DFT-PBEsol gives In3PAs2 (P3m1) a conventional cell volume of 162.7 Å³, a number of atoms in the cell of 6 and a volume per atom of 27.12 Å³.
DFT-PBEsol gives Ga2AlBN4 (#111) a conventional cell volume of 76.64 Å³, a number of atoms in the cell of 8 and a volume per atom of 9.581 Å³.
DFT-r2SCAN gives Li4AlNbO6 (#5) a conventional cell volume of 211.7 Å³ and a number of atoms in the cell of 24.
r²SCAN+rVV10 predicts that Tl2AgPbBr6 (P21/c) has a conventional cell volume (20 atoms) of 629.6 Å³ and a volume per atom of 31.48 Å³.
DFT-r2SCAN predicts that BaCuB2O5 (#5) has a conventional cell volume of 236.9 Å³ and a number of formula units Z of 2.
PET-OMat-S (machine-learned potential) gives WMo7 (#10) a conventional cell volume of 126.7 Å³, a number of formula units Z of 1 and a volume per atom of 15.84 Å³.
DFT-r2SCAN gives ScZr3Ni2 (#65) a conventional cell volume (Z = 4) of 442.8 Å³ and a volume per atom of 18.45 Å³.
LAK gives RuNiCu2 (#123) (remark: doubtful) a conventional cell volume of 51.91 Å³, a number of atoms in the cell of 4 and a volume per atom of 12.98 Å³.
DFT-PBEsol predicts that L12 Ti3Al has a conventional cell volume (Z = 1) of 64.02 Å³ and a volume per atom of 16.01 Å³.
r²SCAN0 gives rutile MgF2 a conventional cell volume of 63.78 Å³, a number of atoms in the cell of 6 and a volume per atom of 10.63 Å³.
DFT-PBEsol gives Ba2SmInTe5 (#36) a conventional cell volume of 1270 Å³ and a number of atoms in the cell of 36.
DFT-r2SCAN predicts that Li2ZnGe3 (#156) has a conventional cell volume (Z = 1) of 102.1 Å³ and a volume per atom of 17.01 Å³.